Calculated properties

r²SCAN gives Pt3Bi2S2 (I213) a transport spin polarisation Pt (negative for minority spin) of 0.00 %, a lowest Drude plasma frequency in any crystal direction of 3.02 eV, a maximum directional plasma frequency ωp,max of 3.02 eV, a resistivity–MFP product of 36.0 10⁻¹⁶ Ω m², a resistivity times electron mean free path along the axis where the product is smallest of 36.0 10⁻¹⁶ Ω m² and a ρλ along the worst axis of 36.0 10⁻¹⁶ Ω m².
r²SCAN gives Cu2In3 (P-3m1) a transport spin polarisation Pt (negative for minority spin) of 0.00 %, a lowest Drude plasma frequency in any crystal direction of 7.38 eV, a maximum directional plasma frequency ωp,max of 7.69 eV, a resistivity–MFP product of 10.0 10⁻¹⁶ Ω m², a resistivity times electron mean free path along the axis where the product is smallest of 9.9 10⁻¹⁶ Ω m² and a ρλ along the worst axis of 10.2 10⁻¹⁶ Ω m².
r²SCAN+rVV10 gives BHgS (P-3m1) a transport spin polarisation Pt (negative for minority spin) of 0.00 %, an rms Fermi velocity of 7.30 10⁵ m/s, a lowest Drude plasma frequency in any crystal direction of 0.04 eV, a resistivity–MFP product of 40.8 10⁻¹⁶ Ω m², a resistivity times electron mean free path along the axis where the product is smallest of 27.2 10⁻¹⁶ Ω m² and an a-axis plasma frequency of 3.92 eV.
r²SCAN predicts that As2Sc3Se (Immm) has a transport spin polarisation Pt (negative for minority spin) of 0.00 %, a lowest Drude plasma frequency in any crystal direction of 3.69 eV, a maximum directional plasma frequency ωp,max of 4.28 eV, a resistivity–MFP product of 20.4 10⁻¹⁶ Ω m², a resistivity times electron mean free path along the axis where the product is smallest of 18.6 10⁻¹⁶ Ω m² and a ρλ along the worst axis of 23.7 10⁻¹⁶ Ω m².